We ran DFT (r2SCAN) on Eu$_2$Y$_2$Se$_5$ [C2/c, monoclinic] and found that its total magnetic moment is 14.00 μB per formula unit.

When VNi$_5$ [P4/mmm, tetragonal] is calculated with r2SCAN+SOC (remark: another spin order may be lower), the magnetic moment is 2.83 μB/formula unit.